Calculated properties

[r2SCAN shifted to the HSE06 gap] K2SnF6·H2O (#70): refractive index at 589 nm (along a) = 1.39, refractive index at 589 nm (along b) = 1.41, refractive index at 589 nm (along c) = 1.40
[r2SCAN+rVV10] FrCu2Cl6 (C2/m): net magnetic moment = 0.00 μB/atom
[PBEsol] NaTeAsO5 (#2) (remark: doubtful): mean electron effective mass = 0.69 m_e
[r2SCAN+U] Ba2CoSi2O7 (C2/c): electrons per atom (filled shells, O 2p) = 5.3, band centre from the valence band top (filled shells, O 2p) = -3.21 eV
[PET-OMAD-S (machine-learned potential)] Ge2SiN4 (#122), uniaxial [001] strain of -1%: energy relative to the unstrained cell = 0.647 meV/atom, uniaxial stress, positive in tension = -1.903 GPa
[r2SCAN+rVV10] CuAu-I ordered In0.5Ga0.5As (#115), (100) surface plane, top layer InAs, then GaAs, from the bulk band edges: surface ionization energy = 4.92 eV
[r2SCAN] CrMn2Ir (P4/mmm): nearest neighbours (Cr–Mn) = 2.64 Å, nearest neighbours (Mn–Ir) = 2.64 Å
[r2SCAN+U] cobalt hydroxychloride (#12), at T = 300 K: lattice thermal conductivity (a) = 5.0 W/(m K), lattice thermal conductivity (b) = 4.0 W/(m K), lattice thermal conductivity (c) = 4.5 W/(m K)
[r2SCAN] RbK5P2 (P3m1), (11-20) surface, 11.3 Å film: surface electron affinity = 1.99 eV
[DD-RSH-CAM] α-zinc metaphosphate, S_O center, crystallographic site 8f, atomic coordinates (0.12, 0.07, 0.66): transition level above valence band (+4/+2) = 1.41 eV, transition level below conduction band (+4/+2) = 8.37 eV, transition level above valence band (+2/0) = 3.21 eV, transition level below conduction band (+2/0) = 6.56 eV
[r2SCAN+U] hexagonal TlNiF3: elastic constant (C11) = 112 GPa, elastic constant (C12) = 52.6 GPa, elastic constant (C13) = 54.7 GPa, elastic constant (C33) = 125 GPa, elastic constant (C44) = 32.1 GPa
[RPA@r2SCAN] B2 ruthenium aluminide: formation energy = -0.65 eV/atom; vs measured: formation enthalpy -120 kJ/mol
[HSE06] Ru2OsAl6 (C222): calculated least direct gap = 1.34 eV, density = 7.47 g/cm³, energy above competing phases = 19 meV/atom
[r2SCAN+rVV10] amorphous Si61Ti18P14Zr7 oxide (remark: a learned potential made the glass): harmonic heat capacity (500 K) = 0.879 J/(g K), harmonic heat capacity (600 K) = 0.933 J/(g K)
[r2SCAN] TiTaV2Ge2 (#99): volume = 15.0 Å³/atom
[r2SCAN+rVV10 with HSE06 band edges] Li3Sb(100) with an Ag2SiS3(001) overlayer: valence offset (film less substrate) = -2.22 eV, conduction offset (film less substrate) = -0.74 eV